{"compound": "InSnO2", "space_group": "R-3m", "method": "r²SCAN", "density of states at the Fermi level [per eV per atom]": 0.12}
{"compound": "Fe3Rh4Ge", "space_group": "P4/mmm", "method": "r²SCAN", "density of states at the Fermi level [per eV per atom]": 0.37}
{"compound": "Y4GeCBi", "space_group": "Cmcm", "method": "r²SCAN", "density of states at the Fermi level [per eV per atom]": 0.55}
{"compound": "MnRu₃Ir₁₂", "space_group": "P4/mmm, No. 123", "method": "r²SCAN", "density of states at the Fermi level [per eV per atom]": 0.86}
{"compound": "SrPt", "space_group": "Pnma, No. 62", "method": "r²SCAN", "density of states at the Fermi level [per eV per atom]": 0.077}
{"compound": "La₂Pd₅Si₂", "space_group": "P4/mmm, No. 123", "method": "r²SCAN", "density of states at the Fermi level [per eV per atom]": 0.45}
{"compound": "VNi₇Sb₂As₂", "space_group": "I4/mmm, No. 139", "method": "r²SCAN", "density of states at the Fermi level [per eV per atom]": 0.58}
{"compound": "Ba₂ScPt₄Ga₃", "space_group": "P4̄m2, No. 115", "method": "r²SCAN", "density of states at the Fermi level [per eV per atom]": 0.58}
{"compound": "Sc₂PdZn", "space_group": "P4/mmm, No. 123", "method": "r²SCAN", "density of states at the Fermi level [per eV per atom]": 0.62}
{"compound": "LaMg2Cu9", "space_group": "P63/mmc", "method": "r²SCAN", "density of states at the Fermi level [per eV per atom]": 0.38}
{"compound": "Y4Mg5Co2", "space_group": "P2/m", "method": "r²SCAN", "density of states at the Fermi level [per eV per atom]": 0.70}
{"compound": "Ba₃PaO₆", "space_group": "R3̄, No. 148", "method": "r²SCAN", "density of states at the Fermi level [per eV per atom]": 0.44}
{"compound": "ordered ScPdGa₁.₅Al₀.₅", "space_group": "Cm, No. 8", "method": "r²SCAN", "density of states at the Fermi level [per eV per atom]": 0.40}
{"compound": "Pt₃Zn₂Al", "space_group": "P3̄m1, No. 164", "method": "r²SCAN", "density of states at the Fermi level [per eV per atom]": 0.39}
{"compound": "Nb3RuIr2", "space_group": "Cmmm", "method": "r²SCAN", "density of states at the Fermi level [per eV per atom]": 0.85}
{"compound": "Ba₂YPd₃Sb₄", "space_group": "P4̄m2, No. 115", "method": "r2SCAN+rVV10", "density of states at the Fermi level [per eV per atom]": 0.35}